Calculated properties

Co1 O4 Pb1 Si1 in P6_3 was studied in r²SCAN+U (remark: the magnetic order is undecided), where its net magnetic moment per formula unit equals 0.00 μB. As2 Ni1 Rb1 Ta1 in I-4m2 was studied in r²SCAN+rVV10, where its net magnetic moment per formula unit equals 0.00 μB. Within HSE06 hybrid DFT, LiEuBi in P63/mmc (remark: another spin order may be lower) is found to have a net magnetic moment per formula unit of 7.00 μB. Within r2SCAN meta-GGA, YB3O6 in C2 is found to have a net moment of 0.00 μB per formula unit. Within r2SCAN meta-GGA, CoMnVS4 in Cm (remark: doubtful; another spin order may be lower) is found to have a total spin moment per formula unit of 0.72 μB. Within r²SCAN+U+rVV10, RbMnNpBr6 in P-31c is found to have a magnetic moment of 0.00 μB/formula unit. Ti2MnFeIr2Al2 in P-4m2 was studied in r2SCAN meta-GGA, where its total spin moment per formula unit equals 0.99 μB. Within r²SCAN+U, Al1 B2 Fe1 O6 in R32 is found to have a total spin moment of 0.00 μB per formula unit. K2SnSi3O9·H2O in P2_12_12_1 was studied in r2SCAN meta-GGA, where its total magnetic moment per formula unit equals 0.00 μB. Fe2Ga in P-3m1 was studied in revTPSS, where its total magnetic moment per formula unit equals 4.66 μB. TiAlIr2Co4 in Pmm2 was studied in GGA-PBEsol (remark: another spin order may be lower), where its net magnetic moment equals 2.49 μB/formula unit. Within r²SCAN+U, Br8 Ca2 Na1 Pu1 in P2/m is found to have a net moment of 5.00 μB per formula unit.